First-principles data

Experimentally, unstrained C (diamond) has a band gap of 5.5 eV (indirect, CVD diamond, EELS). C (C2/m) (-1% uniaxial strain along [100]) was studied in LDA, where its theoretical band gap equals 3.46 eV.
orthorhombic Ga2GeO5 (Pnnm, orthorhombic) was studied in an optimally tuned hybrid with spin-orbit coupling, where its theoretical band gap equals 5.59 eV.
Within LDA, tetragonal IrPtSn4 (P4/mmm, tetragonal) (+1.6% equibiaxial strain in (001), other strain components zero) is found to have a theoretical band gap of 0.00 eV.
Within r2SCAN, Co2Ni8Zn (C2/m) is found to have a theoretical band gap of 0.00 eV.
orthorhombic Ag2DySe4Tm (Cmm2, orthorhombic) was studied in HSE06 (remark: 4f levels left out), where its theoretical band gap equals 1.83 eV.
Within HSE06, orthorhombic monopotassium arsenate (Fdd2, orthorhombic) is found to have a theoretical band gap of 6.08 eV.
Within HSE06, trigonal Mg7PbS6Se2 (P3m1, trigonal) (same cell size and shape as CdMg7S6Se2) is found to have a theoretical band gap of 2.29 eV.
ZrTiCl4Br4 (P2) (1 + 1 superlattice) was studied in r2SCAN+D3(BJ), where its theoretical band gap equals 2.22 eV.
triclinic AmBa2O6Pb (P-1, triclinic) was studied in r2SCAN, where its theoretical band gap equals 0.34 eV.
orthorhombic PdTe4 (Pmna, orthorhombic) was studied in HSE06, where its theoretical band gap equals 0.00 eV.
hexagonal tripotassium bismuthide (P63/mmc, hexagonal) was studied in HSE06, where its theoretical band gap equals 0.54 eV.
tetragonal ordered Cd0.4Hg0.4Zn0.2S (I-4m2, tetragonal) (-1.5% equibiaxial strain in (001), other strain components zero) was studied in HSE06, where its theoretical band gap equals 1.54 eV.